Compound	Space group	System	Method	Result
LiTaH$_{4}$	P4/mmm	-	r2SCAN	imaginary part of the interband dielectric function at 0.5 eV 15; imaginary part of the interband dielectric function at 0.75 eV 14; imaginary part of the interband dielectric function at 1 eV 15; imaginary part of the interband dielectric function at 1.25 eV 15; imaginary part of the interband dielectric function at 1.5 eV 19; imaginary part of the interband dielectric function at 2 eV 13
Gd2Bi2O7	Fd-3m	-	r2SCAN	volume per atom 14.7 A^3/atom
K$_{3}$Al$_{2}$Bi$_{3}$	Cmcm	-	the learned potential PET-MAD, at its own relaxed structure and not DFT's	mean atomic volume of the MLFF-optimized structure 35.41 A^3/atom; E$_{f}$ (MLIP energies, MLIP-relaxed geometries) -0.362 eV per atom; ML-potential decomposition energy (negative if stable, all structures relaxed with the same potential) 51 meV per atom
Ba$_{5}$InGa$_{5}$	P$\bar{6}$m2	-	r2SCAN	5d-projected local density of states at the Fermi level per eV per barium atom 0.44; 5s-projected local density of states at the Fermi level per eV per indium atom 0.018; 5p-projected local density of states at the Fermi level per eV per indium atom 1.22; 4s-projected local density of states at the Fermi level per eV per gallium atom 0.022; 4p-projected local density of states at the Fermi level per eV per gallium atom 0.33
Zr5Al3	I4/mcm	-	r2SCAN	bulk modulus B 107 GPa
FeCo$_{2}$Al$_{3}$	I4/mmm	I4/mmm ordered phase, 67% dissimilar pairs	r2SCAN	volume per atom 11.3 A^3/atom
ScSn	Pnma	-	r2SCAN	shortest Sc–Sn bond length 2.91 Å
LaHgGe	C2/m	-	r2SCAN	electronic density of states at the Fermi level N(E$_{F}$) 0.47 per eV per atom